{"formula": "monoclinic AsSe2", "sg": "C2/m, monoclinic", "xc": "HSE06 + SOC", "intrinsic S at T = 600 K (DOS scattering model) [μV K⁻¹]": -797, "intrinsic S at T = 900 K (DOS scattering model) [μV K⁻¹]": -511}
{"formula": "monoclinic BaCaPd", "sg": "P21/m, monoclinic", "xc": "r²SCAN", "magnitude of the Ca quadrupole coupling constant [MHz]": 2.86, "highest zero-field quadrupole resonance frequency of the Ca nuclei [MHz]": 0.610, "EFG V_zz (Pd) [×10²¹ V/m²]": 5.50, "asymmetry parameter of the electric field gradient at Pd": 0.43, "magnitude of the Pd quadrupole coupling constant [MHz]": 87.8, "highest zero-field quadrupole resonance frequency of the Pd nuclei [MHz]": 25.5}